formula	space group	method	volume of the conventional unit cell (hexagonal axes) [Å³]	number of formula units Z
calcite-type ScBO3	R-3c	PBEsol	298.1	6